Calculated properties

formula, symmetry, method, film k at 365 nm, film n at 365 nm
Ba-Ag-Ga compound Ba₂AgGa₇, "P4̄m2, no. 115", "r2SCAN, with independent particles", 3.32, 1.90
AgHgO2, P21/c, "r2SCAN+rVV10, with independent particles", 1.02, 2.08
scandium germanide Sc₅Ge₃, "P6₃/mcm, no. 193", "r2SCAN, with independent particles", 2.01, 2.21
ordered Hf₀.₈Ti₀.₂O, "P31m, no. 157", "r2SCAN+U with the gap of HSE06, with independent particles", 2.62, 2.59
monoclinic As₂Se₃, "P2₁/c, no. 14", "r2SCAN+rVV10 with the gap of HSE06, with independent particles", 1.31, 3.99
fcc Ir, Fm-3m, "r2SCAN, with independent particles", 4.08, 1.86
ruthenium telluride RuTe₂, "Pa3̄, no. 205", "r2SCAN with the gap of HSE06, with independent particles", 2.45, 4.52
bismuth platinum oxide BiPtO, "P4/nmm, no. 129", "r2SCAN, with independent particles", 2.67, 2.53
Sc₃As₂S, "C2/m, no. 12", "r2SCAN+rVV10, with independent particles", 1.76, 2.84
BaVSi2O7, I4/m, "r2SCAN+U with the gap of HSE06, with independent particles", 0.00, 1.81
iron titanium oxide FeTiO₃, "Cc, no. 9", "r2SCAN+U with the gap of HSE06, with independent particles", 0.21, 2.62
Os2TiAl, P4/mmm, "r2SCAN, with independent particles", 3.05, 3.96